Task: estimate the HSE06 hybrid DFT result for AuV2Ti2 (I4/mmm, #139).
Answer: unit cell volume (10 atoms) 152.0 Å³ and volume per atom 15.20 Å³

Task: estimate the MS0 result for MoNb2Ti (F-43m, #216).
Answer: volume of the conventional unit cell (16 atoms) 268.5 Å³

Task: estimate the mBEEF result for Be2Ge2P3As (C2).
Answer: unit cell volume (16 atoms) 285.8 Å³

Task: estimate the r2SCAN meta-GGA result for Sn2BeN2 (P212121, #19).
Answer: cell volume V (Z = 12) 934.8 Å³

Task: estimate the rev-vdW-DF2 result for Hg2SeS (P-4m2, #115).
Answer: volume of the unit cell 114.9 Å³, number of formula units Z 1 and volume per atom 28.73 Å³

Task: estimate the GGA-PBEsol result for Al2GaAs3 (I-4m2, #119).
Answer: unit cell volume (Z = 2) 273.4 Å³

Task: estimate the GGA-PBEsol result for Mg2TlAl2 (P2/m).
Answer: volume of the unit cell 103.3 Å³, number of atoms in the cell 5 and volume per atom 20.66 Å³

Q: What does r2SCAN meta-GGA give for CaNaCsI3Br (Pnma, #62)?
A: The cell volume V is 1144 Å³ and the number of atoms in the cell is 28.

Task: estimate the r2SCAN meta-GGA result for TiSiC2 (P-4m2, #115).
Answer: unit cell volume (4 atoms) 46.96 Å³

Task: estimate the r2SCAN meta-GGA result for AlEu2SiO6 (Fm-3m, #225).
Answer: cell volume (Z = 4) 404.0 Å³

Q: What does MACE-MPA-0 (machine-learned potential) give for ZnPdRhFe (F-43m, #216)?
A: The unit cell volume (Z = 4) is 224.2 Å³ and the volume per atom is 14.01 Å³.

Q: What does GGA-PBE give for Be5P4N10 (Cm)?
A: The volume of the conventional unit cell (Z = 2) is 323.0 Å³.